Simulation summary

According to r2SCAN shifted to the HSE06 gap, TiP2O7 (space group P21/c) has a static index of refraction (electronic only) of 1.75, an ε_∞ of 3.08, a n(589 nm) of 1.80, a long-wavelength Δn of 0.074, a refractive-index anisotropy at 589 nm of 0.088 and an Abbe no. of 25.